Simulation summary

r2SCAN+U predicts that cerous bromide (P6₃/m, hexagonal) (remark: the magnetic order is undecided) has a largest site-resolved magnetic moment of 1.00 μ_B, a volume magnetization μ0M of 0.09 T and a min(E_non-FM) − EFM of 0.0 meV per magnetic atom. mBJ predicts that Ge2BiSbSe5 (Cm) has a direction-averaged hole mass mh (harmonic mean) of 0.262 m_0. PET-OMAD-S (machine-learned potential) gives LiAu3 (Pm-3m) a compression modulus of 120 GPa. GGA-PBEsol gives SnGa₈Cs₃ (I4̄m2, tetragonal) a line resistivity at 8 nm linewidth and 300 K (square cross-section) of 154.8 μΩ·cm. GGA-PBEsol gives BeLiSb (P4/nmm, tetragonal) (remark: doubtful) an average high-frequency dielectric constant of 11.68 and a zero-frequency electronic refractive index (directional average) of 3.418. r²SCAN predicts that Na₃KCl₄ (Pm3̄m, cubic) has an ion-clamped dielectric constant of 2.38. GGA-PBEsol predicts that B-type dysprosium sesquioxide has a formation energy of -3.63 eV/atom. As measured, Dy2O3 (Ia-3) has a formation enthalpy of -446 kcal/mol, or -3.87 eV/atom (298 K). r²SCAN predicts that Cd₄CaBaSb₄ (P2/m, monoclinic) (uniaxial strain ∥ [010]: +4.5%) (remark: doubtful) has a N(E) within ~0.2 eV of EF of 0.022 states/eV per atom. HSE gives ThTl₂F₆ (Pccm, orthorhombic) a calculated lowest direct bandgap of 4.83 eV. GGA-PBE predicts that Y2Co3Zn14 (R-3m) has a calculated density of 7.30 g/cm³, a decomposition energy ΔEd (compound minus competing phases) of -17 meV atom⁻¹, a cohesive energy per atom of 2.29 eV/atom and a DOS at EF of 0.60 per eV per atom. a calculation of masses (PBEsol's bands fitted to HSE06's, without spin-orbit coupling) gives double perovskite LuBa₂SbO₆ (carriers: electrons) a smallest principal electron effective mass (HSE06) of 0.36 m_0, a HSE06 conduction-band effective mass in the heavy-mass direction of 0.36 m_0, a density of states effective mass for electrons mde with the HSE06 hybrid functional of 0.35 m_0, an assured HSE06 electron DOS effective mass of 0.35 m_0, an electron complexity factor (HSE06) of 1.0 and an assured electron complexity factor (HSE06) of 1.0. GGA-PBEsol gives neutral interstitial gallium in wurtzite gallium mononitride (36-site supercell) a net spin magnetisation per cell of 0.926 μ_B and a max. atomic spin moment ms of 0.049 μ_B. r²SCAN gives PtK₂P₂ (Cmcm, orthorhombic) a calculated density of 4.21 g/cm³, a decomposition energy ΔEd (compound minus competing phases) of 20 meV atom⁻¹ and a cohesive energy per atom of 3.49 eV/atom. GGA-PBEsol gives Ir₃RhB (P3m1, trigonal) (compare: mixture) a PBEsol equilibrium volume of 12.50 Å3/atom and a PBEsol formation energy of -0.106 eV/atom. rigid-ion Morse (force field) predicts that dilithium oxide (Fm3̄m, cubic) (under +1.5% shear between [001] and [110]) has a lowest ω_opt(Γ) (< 0 if imaginary) of 483.2 cm-1. HSE gives CrNaSe₂ (R3̄m, rhombohedral) a calculated band gap Eg of 1.43 eV. r²SCAN predicts that ThSiO4 (P21/c) has a magnetic moment per atom of 0.00 Bohr magnetons per atom. r2SCAN, of the electrons alone, at long wavelengths gives CsCdNbTe4 (I-4) a refractive index of 2.475 and a birefringence of 0.229. WC gives AlGa₃Sb₂As₂ (Cm, monoclinic) a calculated band gap Eg of 0.00 eV. r²SCAN predicts that calcium carbodiimide (R3̄m, rhombohedral) has a calculated density of 2.30 g/cm³, a decomposition energy ΔEd (compound minus competing phases) of -453 meV atom⁻¹ and a cohesive energy per atom of 5.84 eV/atom. In experiments on it, the density is 2.29 g/cm³ (hexagonal, 298 K). PBE0@PBE gives MoSTe (R3m, rhombohedral) a calculated minimum direct band gap of 2.493 eV. r2SCAN+U predicts that lithium molybdate(IV) (P1̄, triclinic) has a magnetic moment per atom of 0.00 Bohr magnetons per atom. linear response in PBEsol predicts that AgRaO₂ (P4/mmm, tetragonal) has an electron-phonon coupling parameter λel-ph of 0.29. r²SCAN gives Ga₂NiCo₂ (I4/mmm, tetragonal) a calculated density of 8.87 g/cm³, a decomposition energy ΔEd (compound minus competing phases) of 63 meV atom⁻¹, a cohesive energy per atom of 4.14 eV/atom and a DOS at EF of 0.70 per eV per atom. r2SCAN+U+rVV10 predicts that TlMnO2(OH)·H2O (C2) has a calculated band gap Eg of 1.86 eV. PBE+D3(BJ) gives sulfur incorporated on the tellurium sublattice in NbInSe₂Te₂ (P2/m, monoclinic) (1 in every 8 substituted) a substitution energy E_sub of -0.69 eV. HSE predicts that LuSI (R3̄m, rhombohedral) has a calculated lowest direct bandgap of 3.95 eV. r²SCAN gives WNb₂CN₂ (P3m1, trigonal) a lowest ω_opt(Γ) (< 0 if imaginary) of 152.8 cm-1. r²SCAN gives RhFeTi₂Sb₂ (R3m, rhombohedral) a calculated band gap Eg of 0.00 eV. r2SCAN+rVV10 gives KI₅O₁₃ (C2, monoclinic) a formation energy of -0.46 eV/atom. r2SCAN+rVV10 gives TlSr2CaCu2O7 (P4/mmm) a formation energy of -1.94 eV/atom. r2SCAN, quasi-harmonic to first order gives Be₂Mo₆C₇ (R3̄m, rhombohedral) a c-axis CTE at 300 K (r2SCAN) of 3.8 ×10⁻⁶ K⁻¹.